Simulation summary

Crystal	Space group	Theory	Remark	Result
S	C2221	r2SCAN+D3(BJ)	doubtful: it relaxed to a cell whose proportions differ from the given one's by over 8%	volume of the conventional unit cell (8 atoms) 196.0 Å³
AlGa₂NP₂	I4̄m2	PET-OMAD-S+D3(BJ) (machine-learned potential)	-	volume of the conventional unit cell (Z = 2) 198.4 Å³
Al₃Zr₅O	P6₃/mcm	r²SCAN	-	volume of the conventional unit cell (18 atoms) 329.4 Å³
CsTlBe2V2O8	P-3m1	r2SCAN+rVV10	-	volume of the conventional unit cell 198.2 Å³; number of formula units Z 1
Cd₅MgS₆	P3m1	PET-MAD-S 1.6 (machine-learned potential)	-	volume of the conventional unit cell (Z = 1) 298.9 Å³
AlCuY₂	Amm2	r²SCAN	-	volume of the conventional unit cell 186.9 Å³; number of formula units Z 2
Zn₂Ag₅Mg₂	P6̄m2	r²SCAN	-	volume of the conventional unit cell 152.4 Å³; number of atoms in the cell 9
Sn₇Ba₁₆CS₃₂	P1	r2SCAN+rVV10	-	volume of the conventional unit cell 1580 Å³; number of formula units Z 1